| compound | space group | system | theory | energy in PBEsol above the mixture of its competing phases [meV per atom] |
|---|---|---|---|---|
| AgAl | P213 | compare: mixture | PBEsol against the same mixture | 14 |
| La3Au3Sb4 | I-43d | compare: mixture | PBEsol against the same mixture | -68 |